First-principles data

* CaHg2Cd2O4(OH)Cl (R-3m): HSE06+D3 net moment 0.00 μB/formula unit
* WB (tungsten boride) (#62): r2SCAN net moment 0.00 μB/formula unit
* CeV₂F₈ (cerium vanadium fluoride) (#12): r²SCAN+U net moment 1.0 μB/formula unit
* Ba₂FePbS₆ (barium iron lead sulfide) (#123): r2SCAN (remark: another spin order may be lower) net moment 4.20 μB/formula unit
* Mg-Ag-In compound MgAg₂In₃ (#115): r2SCAN net moment 0.00 μB/formula unit
* MnCo2Cu2Be2Ga (P4/mmm): r2SCAN net moment 0.00 μB/formula unit
* TbPdIn (P-62m): r²SCAN+rVV10 (remark: 4f moments left out) net moment 0.00 μB/formula unit
* Cd₂Sn₂As₃P (#5): HSEsol net moment 0.00 μB/formula unit